DFT results

formula; space group; functional; plasma frequency [eV]; rms Fermi velocity [×10⁵ m/s]; resistivity times mean free path [×10⁻¹⁶ Ω m²]; lowest plasma frequency [eV]; highest plasma frequency [eV]; resistivity times mean free path along best axis [×10⁻¹⁶ Ω m²]
monoclinic Bi2Sn4Se7; C2/m, monoclinic; r2SCAN+rVV10; 1.07; 4.59; 221; 0.63; 1.58; 111
trigonal Ti2Ta3Mo4; P-3m1, trigonal; DFT (r2SCAN); 5.05; 3.83; 8.22; 5.00; 5.16; 8.15
monoclinic Ca2Ir2Ge2B; C2/m, monoclinic; DFT (r2SCAN); 3.13; 5.41; 31.2; 1.79; 3.80; 22.8
Pd2AsTe; P-6m2; DFT (r2SCAN); 5.85; 7.14; 11.0; 5.65; 6.23; 9.98
tetragonal Ti3Co2Rh; P4/mmm, tetragonal; DFT (r2SCAN); 3.76; 3.25; 12.0; 2.43; 4.27; 9.30
orthorhombic AuSn; Pnma, orthorhombic; DFT (r2SCAN); 7.72; 11.0; 9.65; 7.63; 7.87; 9.50
Ba3Ag2Au3; Cmcm; DFT (r2SCAN); 2.50; 4.23; 36.0; 2.25; 2.78; 29.5
trigonal TaNb4V; P-3m1, trigonal; DFT (r2SCAN); 5.03; 4.07; 8.90; 4.72; 5.61; 7.42
monoclinic La4PtPTe2; P2/m, monoclinic; r2SCAN+rVV10; 2.23; 2.80; 29.2; 1.71; 2.64; 21.0
monoclinic Li2CeHfSe4; P2/m, monoclinic; DFT (r2SCAN); 2.53; 3.82; 30.7; 1.58; 3.34; 19.2
orthorhombic ScAgGa4; Immm, orthorhombic; DFT (r2SCAN); 5.76; 8.16; 13.4; 4.80; 6.49; 11.8
Ca2Cu7Al; P-4m2; DFT (r2SCAN); 5.58; 6.95; 11.7; 5.06; 5.83; 10.7
orthorhombic CaYAg3; Cmcm, orthorhombic; DFT (r2SCAN); 4.31; 5.17; 15.2; 3.60; 5.00; 11.6
tetragonal Pr5Ga3; P4/ncc, tetragonal; DFT (r2SCAN); 1.51; 1.86; 43.9; 1.33; 1.59; 39.7
trigonal HfZr2Mn9; P3m1, trigonal; DFT (r2SCAN); 0.93; 0.88; 55.4; 0.88; 1.01; 48.6
monoclinic TaW; Cm, monoclinic; DFT (r2SCAN); 6.45; 6.31; 8.14; 5.25; 7.00; 6.86
ScGaAl; Immm; DFT (r2SCAN); 4.25; 6.02; 18.0; 3.24; 5.23; 13.1
monoclinic LaMg11Ag; C2/m, monoclinic; DFT (r2SCAN); 3.90; 5.83; 20.6; 3.20; 4.91; 13.8
monoclinic Sr2PdAg2; C2/m, monoclinic; DFT (r2SCAN); 3.46; 5.60; 24.8; 3.08; 4.04; 19.6
PrRhGe3; I4mm; DFT (r2SCAN); 4.03; 6.39; 20.2; 4.00; 4.05; 18.9
tetragonal CaAg6Sn2; P4/mmm, tetragonal; DFT (r2SCAN); 5.36; 9.50; 16.9; 5.35; 5.37; 16.4
NiPt3; Pmmm; DFT (r2SCAN); 6.50; 4.80; 6.46; 5.92; 7.12; 5.67
tetragonal CeCo2Si2; I4/mmm, tetragonal; DFT (r2SCAN); 3.41; 2.65; 14.0; 3.28; 3.64; 12.3
monoclinic Sc2MnGe2; C2/m, monoclinic; DFT (r2SCAN); 1.27; 1.91; 68.5; 1.06; 1.53; 49.7
orthorhombic PdIn5; Pmma, orthorhombic; DFT (r2SCAN); 5.55; 8.99; 15.3; 4.56; 6.34; 12.4
orthorhombic LaNi5Si2; Immm, orthorhombic; DFT (r2SCAN); 3.15; 3.24; 17.3; 2.57; 3.45; 14.9
tetragonal HfNbAl2; P4/mmm, tetragonal; DFT (r2SCAN); 5.69; 6.74; 10.7; 5.64; 5.77; 9.70
rhombohedral Mg3NbFe8; R3m, rhombohedral; DFT (r2SCAN); 3.27; 2.96; 17.0; 3.21; 3.30; 16.5
La2YbNiPt2Pb3; Amm2; DFT (r2SCAN); 2.19; 2.23; 28.9; 1.53; 3.06; 16.0
monoclinic ScTa6C3S6; C2/m, monoclinic; DFT (r2SCAN); 3.78; 6.16; 22.4; 1.18; 4.59; 15.5
hexagonal SrAlGe; P63/mmc, hexagonal; DFT (r2SCAN); 3.03; 4.40; 24.7; 2.91; 3.25; 23.8
orthorhombic BaMg4Cu; Pmma, orthorhombic; DFT (r2SCAN); 3.84; 4.74; 18.3; 2.37; 4.80; 12.5